intermetallic SrCuSn₂ in Cmcm, #63, 119Sn Mössbauer spectroscopy by r²SCAN -> mean isomer shift against CaSnO3 or SnO2 1.99 mm/s
intermetallic MgIr₄Sn₆ in I4̄2m, #121, 119Sn Mössbauer spectroscopy by r²SCAN -> mean isomer shift against CaSnO3 or SnO2 1.75 mm/s
intermetallic YIrSn₃ in I4mm, #107, 119Sn Mössbauer spectroscopy by r²SCAN -> mean isomer shift against CaSnO3 or SnO2 1.95 mm/s
intermetallic Y₂Co₂AlSn₃ in Cm, #8, 119Sn Mössbauer spectroscopy by r²SCAN -> mean isomer shift against CaSnO3 or SnO2 1.68 mm/s
CaSn₄Se₆ (calcium tin selenide) in P1, #1, 119Sn Mössbauer spectroscopy by r2SCAN+rVV10 -> mean isomer shift against CaSnO3 or SnO2 3.06 mm/s
ordered In₀.₅Ga₀.₅Sn₃ in P4/mmm, #123, 119Sn Mössbauer spectroscopy by r²SCAN -> mean isomer shift against CaSnO3 or SnO2 2.87 mm/s